| formula | symmetry | theory | result |
|---|---|---|---|
| BaSrAg2Ga6 | Amm2, #38 | HISS | unit cell volume 446.1 Å³; number of formula units Z 2 |
| WMoTe4 | P-3m1, #164 | rev-vdW-DF2 | volume of the unit cell (12 atoms) 304.9 Å³ |
| tetragonal perovskite barium titanate | - | DFT (PBEsol) | volume of the conventional unit cell 63.79 Å³; number of atoms in the cell 5 |
| trirutile LiV2F6 | - | DFT (r2SCAN) | conventional cell volume (Z = 2) 200.7 Å³ |
| Ba4WO7 | P21, #4 | hybrid DFT (HSE06) | unit cell volume (Z = 2) 431.8 Å³ |
| In2GaAl3P6 | Cm, #8 | DFT (PBEsol) | unit cell volume 526.0 Å³; number of formula units Z 2; volume per atom 21.92 Å³ |
| CoFe | Pm-3m | revPBE | unit-cell volume 23.65 Å³; number of formula units Z 1; volume per atom 11.82 Å³ |
| Ta5NiGa3 | P63/mcm | DFT (r2SCAN) | cell volume V 286.6 Å³; number of atoms in the cell 18 |
| MnGa2SbO8 | Cmmm, #65 | DFT (r2SCAN) | conventional cell volume 244.6 Å³; number of formula units Z 2 |
| SC16 GaAs | Pa-3 | DFT (PBEsol) | volume of the conventional unit cell 332.4 Å³; number of atoms in the cell 16 |
| Sc2InGaO6 | R3, #146 | DFT (PBEsol) | cell volume V (hexagonal axes) 341.4 Å³; number of formula units Z 3; volume per atom 11.38 Å³ |
| KNbO3 (potassium niobate) | Pm-3m, #221 | AM05 | unit cell volume 65.12 Å³; number of atoms in the cell 5 |
| GeTe (germanium telluride) | Cmc21, #36 | r²SCAN+D4 | volume of the unit cell 229.8 Å³; number of atoms in the cell 8; volume per atom 28.72 Å³ |
| SrCaGa2N2 | P4mm, #99 | DFT (r2SCAN) | cell volume V 103.9 Å³; number of atoms in the cell 6 |
| HfZrCN | P2/m, #10 | optB86b-vdW | volume of the unit cell 97.83 Å³; number of atoms in the cell 8 |
| Cs2CaBr4 | I4/mmm, #139 | r²SCAN+rVV10 | volume of the unit cell (Z = 2) 563.9 Å³ |